Sr2Hf3O8 (C2/m) / MACE-MPA-0 (machine-learned potential) / lowest optical-branch frequency at the BZ center (negative for an imaginary mode) 80.62 cm-1
Ca2Bi2Se5 (P-3m1), hydrogen in an interstitial position (H_i), at the chemical potential limit most favorable to the defect / r2SCAN+rVV10 with HSE06 band edges / defect formation energy at mid-gap 1.29 eV
MgGaAlTe2Se2 (C2) / r2SCAN+rVV10 / distance between the nearest aluminum and selenium atoms 2.41 Å / distance between the nearest gallium and selenium atoms 2.44 Å / distance between the nearest magnesium and selenium atoms 2.60 Å / distance between the nearest gallium and tellurium atoms 2.61 Å
hcp cadmium (P63/mmc), under an applied pressure of 3 GPa / SOGGA / density of states within about 0.2 eV of the Fermi energy 0.221 states/eV per atom / average v_F 13.82 10⁵ m/s / ħω_p (directional average) 8.241 eV / ω_p (basal plane) 7.737 eV / Drude plasma energy ħω_p along the c axis 9.164 eV / (ρλ)_avg over directions 11.50 10⁻¹⁶ Ω m²